Compound; Space group; Theory; Result
trigonal AlInPSb; P3m1, no. 156; PET-OMAD-S (machine-learned potential); "unit cell volume 215.8 Å³; number of formula units Z 2"
cubic Cl6Li3W; Fm-3m, no. 225; PBEsol; cell volume V (Z = 4) 877.7 Å³
monoclinic BIn3N6Y2; Cm, no. 8; PET-OMat-S (machine-learned potential); unit cell volume (Z = 2) 358.4 Å³
orthorhombic Cd3Hg2SSe4; Imm2, no. 44; PET-OMat-S (machine-learned potential); unit cell volume (20 atoms) 589.3 Å³
rhombohedral Ba2CuPtZn6; R-3m, no. 166; r2SCAN; "unit cell volume (hexagonal axes, 30 atoms) 654.3 Å³; volume per atom 21.81 Å³"
kotulskite (PdTe); P63/mmc; r2SCAN; "volume of the unit cell (Z = 2) 86.95 Å³; volume per atom 21.74 Å³"
zinc-blende TiC; F-43m; GFN1-xTB (tight binding); "cell volume V 95.76 Å³; number of formula units Z 4"
monoclinic Hf2N7W5; C2/m, no. 12; r2SCAN; "unit cell volume (Z = 2) 297.4 Å³; volume per atom 10.62 Å³"
cubic BaO3Sn; -; PBEsol; cell volume V (5 atoms) 70.56 Å³
triclinic AgAuN4Te2; P-1, no. 2; rVV10; "unit-cell volume 210.7 Å³; number of atoms in the cell 8"
monoclinic AgAl7; P2/m, no. 10; optB88-vdW; "cell volume V 134.4 Å³; number of formula units Z 1; volume per atom 16.80 Å³"
cubic ordered Hf0.25Ti0.75N; Pm-3m, no. 221; MACE-MPA-0 (machine-learned potential); "volume of the conventional unit cell (8 atoms) 81.60 Å³; volume per atom 10.20 Å³"
BiIn3Te6; P21/m; r2SCAN+rVV10; unit-cell volume (60 atoms) 2210 Å³
hexagonal NWZr2; P63/mmc, no. 194; HSEsol; "unit cell volume (8 atoms) 124.2 Å³; volume per atom 15.53 Å³"
two-layer pseudowollastonite (CaSiO3); C2/c; HSE06; conventional cell volume (Z = 12) 798.6 Å³
tetragonal ordered InAs0.5Sb0.5; P-4m2, no. 115; PBEsol; "unit cell volume 125.6 Å³; number of atoms in the cell 4; volume per atom 31.40 Å³"